Calculated properties

Sr₂NiRhO₆ (No. 225)
functional: r2SCAN+U
density ρ: 5.98 g/cm³
energy relative to competing phases: 6 meV per atom

ZrNbGa₆ (No. 123)
functional: DFT (PBEsol)
density ρ: 7.76 g/cm³
D(E_F): 0.18 per eV per atom

SmN (No. 225)
functional: r2SCAN meta-GGA
density ρ: 8.42 g/cm³
energy relative to competing phases: -1724 meV per atom
measured: density = 8.5 g/cm³

MgCr2O4 (Fd-3m)
functional: r2SCAN+U
density ρ: 4.39 g/cm³
energy relative to competing phases: -54 meV per atom
measured: density = 4.43 g/cm³ (spinel, calculated X-ray density)

NaMgNbO₄ (No. 143)
functional: r2SCAN meta-GGA
density ρ: 4.18 g/cm³
cohesion energy: 5.70 eV per atom

ordered Hf₀.₅Ti₀.₅O₂ (No. 13)
functional: r2SCAN meta-GGA
density ρ: 7.26 g/cm³
energy relative to competing phases: 19 meV per atom
cohesion energy: 7.28 eV per atom
measured: Hf0.5Ti0.5O2 (Pbcn): density = 7.21 g/cm³

In3ICl2 (P21/m)
functional: r2SCAN+rVV10
density ρ: 4.91 g/cm³
energy relative to competing phases: 9 meV per atom
cohesion energy: 2.84 eV per atom

KTiBr₃ (No. 194)
functional: r2SCAN+rVV10
density ρ: 3.72 g/cm³
energy relative to competing phases: 9 meV per atom
cohesion energy: 3.66 eV per atom

TiRuP (P-62m)
functional: DFT (PBE)
density ρ: 7.20 g/cm³
energy relative to competing phases: 13 meV per atom
cohesion energy: 6.20 eV per atom
D(E_F): 0.96 per eV per atom

Th₂CO₂ (No. 164)
functional: r2SCAN meta-GGA
density ρ: 10.11 g/cm³
cohesion energy: 7.68 eV per atom

NaIn₃O₂F₆ (No. 164)
functional: r2SCAN meta-GGA
density ρ: 4.86 g/cm³
energy relative to competing phases: 60 meV per atom
cohesion energy: 4.14 eV per atom

LaBi₃O₄Te₂ (No. 63)
functional: r2SCAN+D4
density ρ: 8.74 g/cm³